{"compound": "spinel CoFe2O4", "space_group": "Fd-3m", "system": "neutral O vacancy, O-rich", "method": "r2SCAN+U", "Δμ_tot [μ_B]": -2}
{"compound": "downeyite (SeO2)", "system": "V_Se[0], Se-rich growth conditions", "method": "r2SCAN+rVV10", "Δμ_tot [μ_B]": 0.0}
{"compound": "CeHf7O16", "space_group": "#1", "system": "V_Ce[0], Ce-rich growth conditions", "method": "r2SCAN", "Δμ_tot [μ_B]": 0.0}
{"compound": "Ba3Cr2O8", "space_group": "#5", "system": "V_O[0], Wyckoff 4c, x = 0.17, y = 0.45, z = 0.01, oxygen-rich", "method": "r2SCAN+U", "Δμ_tot [μ_B]": 2}